Calculated properties

When laffittite (AgHgAsS₃) is calculated with r2SCAN, the largest clamped film e31f is 0.58 C/m² and the largest harvesting figure is 1.6 GPa.